Computed values

BaSr2Ca2F10 [I4/mmm] / r2SCAN / distance to the next valence band: 0.00 eV
Tl2BaO2 [R-3m, no. 166] / r2SCAN+rVV10 / distance to the next valence band: 0.83 eV
BaTa2S6 [C2/m, no. 12] / r2SCAN+rVV10 / distance to the next valence band: 0.56 eV
La3Ga5HfO14 [P321, no. 150] / r2SCAN / distance to the next valence band: 0.00 eV